First-principles data

formula & symmetry & case & theory & remark & result \\
\hline
orthorhombic magnesium selenate (MgSeO4) & Cmcm & Cr incorporated on the Mg sublattice (Cr_Mg) & r²SCAN with HSE06 band edges & further charges may be stable & trap level Et − Ev (+2/+1) 0.40 eV; trap depth Ec − Et (+2/+1) 4.94 eV; trap level Et − Ev (+1/0) 3.80 eV; trap depth Ec − Et (+1/0) 1.54 eV \\
tetragonal AlInCu2S4 & I-4 & In vacancy (V_In) & HSE06 & further charges may be stable & trap level Et − Ev (-1/-2) 1.00 eV; trap depth Ec − Et (-1/-2) 1.06 eV; trap level Et − Ev (-2/-3) 1.43 eV; trap depth Ec − Et (-2/-3) 0.64 eV \\